Computed values

Q: What does MEAM (force field) give for the (100) face of MnFe5Ni6 in C2/m (d_slab = 12.2 Å)?
A: The surface formation energy is 1.9 J/m^2.

Task: estimate the r2SCAN result for the (231) face of WTc4 in I4/m.
Answer: surface formation energy 2.8 J/m^2

Task: estimate the r2SCAN+rVV10 result for the (11-20) face of AlTe (aluminum monotelluride) in R3m.
Answer: surface formation energy 0.7 J/m^2

Task: estimate the r2SCAN result for the (0001) face of CoRu in P63/mmc.
Answer: surface formation energy 2.3 J/m^2

Task: estimate the r2SCAN result for the (0001) surface of Zr3SnN2 in P63/mmc.
Answer: surface formation energy 1.9 J/m^2

Task: estimate the r2SCAN+rVV10 result for the (001) surface of CaScBi in I4/mmm.
Answer: surface formation energy 0.5 J/m^2

Q: What does r2SCAN give for the (102) face of Ti2CrRh in P4/mmm?
A: The surface formation energy is 2.3 J/m^2.

Q: What does r2SCAN give for the (010) face of Ti3AlO in Cmcm (outermost layer a half-occupied layer of O, subsurface Ti)?
A: The surface formation energy is 2.0 J/m^2.

Q: What does r2SCAN+rVV10 give for the (41-2) face of InSi2P in P21/m?
A: The surface formation energy is 1.2 J/m^2.

Q: What does r2SCAN give for the (110) face of fluoroperovskite cesium calcium fluoride?
A: The surface formation energy is 0.6 J/m^2.

Task: estimate the r2SCAN result for the (001) surface of Rh2TeO6 in P42/mnm (ending in half a plane of TeO2 over RhO2).
Answer: surface formation energy 1.5 J/m^2

Q: What does r2SCAN give for the (001) face of Tl2SeCl4 in P4/mmm?
A: The surface formation energy is 0.1 J/m^2.

Task: estimate the r2SCAN+rVV10 result for the (100) surface of NaNO2 in Imm2.
Answer: surface formation energy 0.3 J/m^2

Task: estimate the PBEsol result for the (010) face of La2AlSi in Pmc21 (d_slab = 18.2 Å).
Answer: surface formation energy 1.2 J/m^2

Task: estimate the r2SCAN+U result for the (10-10) face of GaVO4 (gallium vanadate) in P3121 (remark: perhaps lowered by a distortion).
Answer: surface formation energy 0.8 J/m^2

Task: estimate the r2SCAN result for the (100) face of cubic boron phosphide (outermost layer a half-occupied layer of P, subsurface B).
Answer: surface formation energy 3.4 J/m^2